{"compound": "Hf₂GaC", "space_group": "R3m, rhombohedral", "method": "r2SCAN+SOC", "unit-cell volume (hexagonal axes) [Å³]": 194.6, "number of atoms in the cell": 12}
{"compound": "Si₄C₃Ge", "space_group": "Cm, monoclinic", "method": "optB88-vdW", "unit-cell volume (16 atoms) [Å³]": 208.7, "volume per atom [Å³]": 13.04}
{"compound": "Au₆MgCu₇", "space_group": "Amm2, orthorhombic", "method": "DFT (PBEsol)", "unit-cell volume [Å³]": 397.3, "number of formula units Z": 2, "volume per atom [Å³]": 14.19}
{"compound": "Zr₂NiAuIn", "space_group": "Cmmm, orthorhombic", "method": "revPBE", "unit-cell volume (Z = 4) [Å³]": 389.0}
{"compound": "La2RuPtSi6", "space_group": "Amm2", "method": "HSE06 hybrid DFT", "unit-cell volume (Z = 2) [Å³]": 360.6}
{"compound": "Nb₇Co₆", "space_group": "R3̄m, rhombohedral", "method": "DFT (PBEsol)", "unit-cell volume (hexagonal axes, 39 atoms) [Å³]": 539.8}
{"compound": "divanadium carbide", "space_group": "P3̄m1, trigonal", "method": "SevenNet-l3i5 (machine-learned potential)", "unit-cell volume [Å³]": 32.89, "number of atoms in the cell": 3}
{"compound": "Hf₆PtP₂", "space_group": "P6̄2m, hexagonal", "method": "DFT (PBEsol)", "unit-cell volume [Å³]": 164.9, "number of atoms in the cell": 9}
{"compound": "Ba₄Ir₂CuZn", "space_group": "P6̄m2, hexagonal", "method": "r2SCAN+rVV10", "unit-cell volume [Å³]": 282.0, "number of formula units Z": 1, "volume per atom [Å³]": 35.25}
{"compound": "ZnSnO3", "space_group": "R32", "method": "DFT (PBEsol)", "unit-cell volume (hexagonal axes) [Å³]": 343.1, "number of formula units Z": 6}
{"compound": "w-boron nitride", "method": "DFT-LDA", "unit-cell volume [Å³]": 22.99, "number of formula units Z": 2}
{"compound": "CsCuMgTe₂", "space_group": "I4̄m2, tetragonal", "method": "r2SCAN meta-GGA", "unit-cell volume (Z = 2) [Å³]": 318.0}